When PdSn [No. 194] is calculated with r²SCAN, the volume of the conventional unit cell is 80.75 Å³, the number of atoms in the cell is 4 and the volume per atom is 20.19 Å³.
When BaB₂C₆ [No. 42] is calculated with r²SCAN, the volume of the conventional unit cell (36 atoms) is 482.4 Å³.
When TaNb₂P₃ [No. 5] is calculated with BLYP, the volume of the conventional unit cell (Z = 4) is 402.4 Å³.
When Eu₆NpO₁₂ [No. 148] is calculated with r²SCAN, the volume of the conventional unit cell (hexagonal axes) is 843.0 Å³ and the number of formula units Z is 3.
When NiGa [No. 198] is calculated with r²SCAN, the volume of the conventional unit cell is 97.84 Å³, the number of formula units Z is 4 and the volume per atom is 12.23 Å³.
When Y₃Sb₂Te [No. 164] is calculated with r²SCAN, the volume of the conventional unit cell (Z = 1) is 178.8 Å³ and the volume per atom is 29.80 Å³.
When SbGaSe2Te [Cm] is calculated with PBE+D3(BJ), the volume of the conventional unit cell is 506.5 Å³, the number of formula units Z is 4 and the volume per atom is 25.33 Å³.
We ran r²SCAN on Ca₅B₃O₉F [No. 8] and found that its volume of the conventional unit cell is 452.3 Å³, its number of atoms in the cell is 36 and its volume per atom is 12.56 Å³.
We ran MACE-MPA-0 (machine-learned potential) on CoCu2Al4 [Cm] and found that its volume of the conventional unit cell (Z = 2) is 189.0 Å³.
We ran GFN1-xTB (tight binding) on In₅PAs₄ [No. 82] and found that its volume of the conventional unit cell is 555.1 Å³ and its number of formula units Z is 2.
When Cs₂ScCl₅ [No. 123] is calculated with MS0, the volume of the conventional unit cell is 291.8 Å³, the number of formula units Z is 1 and the volume per atom is 36.48 Å³.
When Zr₆FeAs₂ [No. 189] is calculated with GGA-PBEsol, the volume of the conventional unit cell is 168.5 Å³ and the number of atoms in the cell is 9.
When AsI₃ [No. 148] is calculated with rev-vdW-DF2, the volume of the conventional unit cell (hexagonal axes) is 882.9 Å³ and the number of formula units Z is 6.
When Mg₃PbSe [No. 115] is calculated with r2SCAN+rVV10, the volume of the conventional unit cell is 133.4 Å³ and the number of formula units Z is 1.
We ran DFT-LDA on Nb₄Te₃ [No. 166] and found that its volume of the conventional unit cell (hexagonal axes) is 422.6 Å³ and its number of formula units Z is 3.
We ran GGA-PBEsol on Y₃CuAl₅ [No. 189] and found that its volume of the conventional unit cell (9 atoms) is 178.4 Å³.